First-principles data

| crystal | symmetry | system | method | remark | result |
|---|---|---|---|---|---|
| As (arsenic) | I-43m, no. 217 | - | derived from diffusion Monte Carlo on cohesion (with LDA's fixed nodes) and from the RPA on formation and cohesion (on r2SCAN's orbitals) | - | shortfall of the RPA's cohesive energy 0.10 eV per atom |
| half-Heusler DyPtSb | - | (311) surface plane, top layer Dy, then Sb, from the bulk band edges | r2SCAN | 4f levels left out | surface ionization energy 2.78 eV |
| AgCu2F4 | C2/c, no. 15 | - | r2SCAN | - | calculated band gap 0.00 eV |
| SrFe2Ga5 | Immm | - | PBEsol | - | magnetic moment 0.27 μB/atom |